DFT results

At the TASK level, CoPSe (space group P21/c) (+1.2% biaxial strain in the (100) plane) shows a calculated minimum direct energy gap of 0.868 eV. According to rVV10, an ultrathin sheet of trigonal Ca2I6Pb (space group No. 162) (1 layer thick) has a calculated minimum direct energy gap of 3.498 eV. According to GW (G0W0 from PBEsol), rhombohedral Cu6F8Sr (space group No. 148) (+2.25% biaxial strain in (0001), no Poisson relaxation) has a calculated minimum direct energy gap of 1.417 eV. According to SCAN, ilmenite-type CuO3V (space group No. 148) has a calculated minimum direct energy gap of 0.736 eV.